At the r²SCAN with HSE06 band edges level, interstitial F in LiTiF5 (C2/c) shows a zero-phonon line energy E_ZPL for capture of an electron by the defect with charge 0 of 4.34 eV.
According to r²SCAN+rVV10, RbPbGaTe₃ (Cmcm, orthorhombic) has a mean energy of the filled gallium 4s states measured from the valence band edge of -6.89 eV, a number of 4p electrons per gallium atom in filled states of 1.9, a number of 5s electrons per tellurium atom in filled states of 1.7, a mean energy of the filled tellurium 5s states measured from the valence band edge of -10.77 eV, a number of 5p electrons per tellurium atom in filled states of 4.5 and a mean energy of the filled tellurium 5p states measured from the valence band edge of -2.12 eV.
According to revTPSS, Mo₃Mn₂GaN (Fd3̄m, cubic) (remark: the magnetic order is undecided) has a net magnetic moment μ of 0.49 μB/atom.
According to r2SCAN, W₂Ru₅Ir (I4/mmm, tetragonal) has a number of 5d electrons per tungsten atom in filled states of 4.7, an E_F-referenced center of mass of the occupied W 5d partial DOS of -3.35 eV, a number of 4d electrons per ruthenium atom in filled states of 7.2, an E_F-referenced center of mass of the occupied Ru 4d partial DOS of -2.94 eV, a number of 5d electrons per iridium atom in filled states of 7.8 and an E_F-referenced center of mass of the occupied Ir 5d partial DOS of -3.73 eV.
According to r2SCAN, Hf₆BTe₂ (P6̄2m, hexagonal) has a net magnetic moment μ of 0.00 μB/atom.
According to r2SCAN, Ca₂AgCd (P4/mmm, tetragonal) has a ρ_0λ along c of 10.54 10⁻¹⁶ Ω m².
According to r²SCAN+rVV10, KNa₃Th₂Te₆ (C2/m, monoclinic) has a mean energy of the filled tellurium 5s states measured from the valence band edge of -9.86 eV, a number of 5p electrons per tellurium atom in filled states of 4.7 and a mean energy of the filled tellurium 5p states measured from the valence band edge of -1.43 eV.
At the r2SCAN level, BaRhSbO6 (P312) shows an electron mass m* in the basal (ab) plane of 21 mₑ.
At the r²SCAN+rVV10 level, BeGeN₂(120) surface (Pna2₁, orthorhombic) shows a VBM depth below vacuum of 5.53 eV.
According to HSE06, TlFe2AuBr8 (P-1) has a largest absolute integrated magnetization in any Fe atomic sphere of 3.91 Bohr magnetons and a largest absolute integrated magnetization in any Br atomic sphere of 0.15 Bohr magnetons.
According to r2SCAN, ScCoSi2 (Cmcm) has an ω_p of 3.27 eV, a root-mean-square Fermi velocity of 4.93 ×10⁵ m/s, a product of resistivity and mean free path of 25.3 ×10⁻¹⁶ Ω m², a min. plasma freq. of 2.99 eV, a maximum plasma energy ħω_p of 3.56 eV and a best-axis ρλ of 22.3 ×10⁻¹⁶ Ω m².
According to PBEsol, Ge₄SSeTe₂ (R3̄m, rhombohedral) has a B_0 of 62 GPa.
According to PBEsol+DMFT, TaW₃Ni₂ (Fmm2, orthorhombic) has a largest persistent d-electron local moment in the paramagnet of 0.077 Bohr magnetons, a highest instantaneous on-site magnetic moment of the d electrons of 1.094 Bohr magnetons and a quasiparticle mass renormalization of 1.092.
At the r²SCAN+rVV10 level, Mo3S7 (Cmcm) shows a formation enthalpy of -0.67 eV atom⁻¹.
At the r2SCAN level, Ba₂Sr₃InAl₅(101̄1) surface (P6̄m2, hexagonal) (top layer BaAl, then 2 Sr and, on the other side, top layer Al, then Sr) shows an avg. surface energy γ_s of 0.70 J/m² and an average of the principal surface stresses (mean of both faces, tension positive) of 0.5 N/m.
At the r2SCAN level, amorphous nickel-titanium-copper-phosphorus (29 at.% Ni, 27 at.% Ti, 22 at.% Cu and 22 at.% P) (remark: a learned potential made the glass) shows a mass density (ρ) of 6.553 g/cc and a ΔE_form of -0.518 eV atom⁻¹.
According to r²SCAN+SOC, free carriers (electrons) in GaSiS₃ (P3̄1m, trigonal) has a Seebeck coefficient at 600 K and a carrier concentration of 1e+18 cm⁻³ of -638 uV/K, a Seebeck coefficient at 600 K and a carrier concentration of 1e+19 cm⁻³ of -440 uV/K, a Seebeck coefficient at 600 K and a carrier concentration of 1e+20 cm⁻³ of -247 uV/K and a Seebeck coefficient at 600 K and a carrier concentration of 1e+21 cm⁻³ of -90 uV/K.
At the r²SCAN with HSE06 band edges level, CuGa2 on CdS(0001) (remark: this method failed its lab check) shows an n-type SBH of 0.35 eV and a p-type SBH of 1.81 eV.
At the r²SCAN+rVV10 level, Tl₂CuCrSe₄ (C2/c, monoclinic) shows a cell volume per atom of 25.6 Å^3/atom.
At the a dielectric-dependent hybrid+SOC level, the LaScₓIn₁₋ₓO₃ (x = 0.25)/BaSnₓGe₁₋ₓO₃ (x = 0.5) heterojunction on a (001) LaSc₀.₂₅In₀.₇₅O₃ substrate shows a valence-band offset (LaSc₀.₂₅In₀.₇₅O₃ minus BaSn₀.₅Ge₀.₅O₃) of 0.198 eV, a calculated E_g(LaSc₀.₂₅In₀.₇₅O₃) of 5.433 eV and a calculated E_g(BaSn₀.₅Ge₀.₅O₃) of 1.608 eV.
At the r2SCAN level, CdAlSbS (R3m, rhombohedral) shows a cell volume per atom of 27.4 Å^3/atom.
According to r²SCAN with HSE06 band edges, Ir on amorphous SiO2 (remark: a learned potential made the glass; doubtful) has a p-type SBH of 4.35 eV.
According to r2SCAN, Na₃LiZr₂S₆ (C2/m, monoclinic) has an energy above the ground-state hull of 0.0 meV/atom, a cohesive energy (E_coh) of 4.55 eV atom⁻¹ and a calculated density of 3.07 g/cc.
At the r2SCAN level, YMg3Co8 (R3m) shows a V_zz(Y) of -1.07 ×10²¹ V/m² and an asymmetry parameter of the electric field gradient at Y of 0.00.